Simulation summary

Within r2SCAN+U, K4Ac3PuO8 (R-3m, #166) is found to have a number of electrons in occupied 6d states per Pu atom of 1.2, a normalized first moment of the occupied Pu 6d projected density of states about the VBM of -3.59 eV, a number of electrons in occupied 5f states per Pu atom of 5.2, a normalized first moment of the occupied Pu 5f projected density of states about the VBM of -0.58 eV, a number of electrons in occupied 2p states per O atom of 4.8 and a normalized first moment of the occupied O 2p projected density of states about the VBM of -3.17 eV.

NiRh3Pt (C2/m) was studied in r2SCAN, where its number of electrons in occupied 3d states per Ni atom equals 8.7, its centre of gravity of the occupied Ni 3d states with respect to the Fermi energy equals -2.12 eV, its number of electrons in occupied 4d states per Rh atom equals 8.2, its centre of gravity of the occupied Rh 4d states with respect to the Fermi energy equals -3.05 eV, its number of electrons in occupied 5d states per Pt atom equals 8.9 and its centre of gravity of the occupied Pt 5d states with respect to the Fermi energy equals -3.90 eV.